First-principles data

* CoSc₂O in R3̄m, uniaxial strain ε = -3% along [0001]: PBEsol+DMFT γ_el 7.908 mJ/(mol K²)
* Ti₂SiMoC₄ in P3m1: PBEsol+DMFT γ_el 5.984 mJ/(mol K²)
* VAu₃ in P4/mmm: PBEsol+DMFT (remark: not the ground state) γ_el 22.992 mJ/(mol K²)
* TaCo₂ in Fd3̄m: PBEsol+DMFT γ_el 17.829 mJ/(mol K²)
* LaRhNiGa₂ in P4/nmm, (100) surface plane, t_film = 4.3 Å: PBEsol+DMFT γ_el 4.480 mJ/(mol K²)
* Hf₂Ti₃ZrN₆ in P3̄m1: PBEsol+DMFT (remark: doubtful: the k-mesh, or the interpolation on it, may be too coarse) γ_el 10.46 mJ/(mol K²)
* L12 TaRh3 in Pm-3m: PBEsol+DMFT γ_el 5.308 mJ/(mol K²)
* RuIrO₄ in Cmmm: PBEsol+DMFT γ_el 11.088 mJ/(mol K²)
* MgNiC2 in P4/nmm: PBEsol+DMFT γ_el 0.588 mJ/(mol K²)
* TaRh in P4/mmm: PBEsol+DMFT γ_el 3.582 mJ/(mol K²)
* CuRhAl2 in P4/mmm: PBEsol+DMFT γ_el 3.156 mJ/(mol K²)
* FeAuSb₄ in P2/m, under biaxial strain of +3% in the (001) plane: PBEsol+DMFT γ_el 13.368 mJ/(mol K²)
* RhAl3 in P63/mmc: PBEsol+DMFT γ_el 1.692 mJ/(mol K²)
* Ir₂CoAl₃ in P3̄m1: PBEsol+DMFT γ_el 8.184 mJ/(mol K²)
* AuNiSb in F-43m: PBEsol+DMFT γ_el 4.557 mJ/(mol K²)
* Ni₄AgSb in C2/m: PBEsol+DMFT γ_el 19.140 mJ/(mol K²)
* Co₂NiAg₃ in P3m1: PBEsol+DMFT γ_el 77.76 mJ/(mol K²)
* Ba₂TiTaO₆ in Fm3̄m, under an applied pressure of 4.5 GPa: PBEsol+DMFT γ_el 10.18 mJ/(mol K²)
* Fe₂PdAl₂B₂ in Cmmm, (100) surface plane, t_film = 4.3 Å: PBEsol+DMFT γ_el 54.852 mJ/(mol K²)
* Fe₅Si in P6̄2m, lattice parameters set to Ni₅Si values: PBEsol+DMFT γ_el 59.016 mJ/(mol K²)
* Ti₃Te₂ in I4/mmm, lattice parameters set to Hf₃Te₂ values: PBEsol+DMFT γ_el 15.450 mJ/(mol K²)
* TiVSn₂S₈ in P2/m, under biaxial strain of -1% in the (001) plane: PBEsol+DMFT γ_el 31.96 mJ/(mol K²)
* La₂TiZnAs₂O₂ in P4̄m2, uniaxial strain ε = +0.75% along [100]: PBEsol+DMFT γ_el 13.288 mJ/(mol K²)
* Ti2Ag3 in I4/mmm, at 15 GPa: PBEsol+DMFT γ_el 21.610 mJ/(mol K²)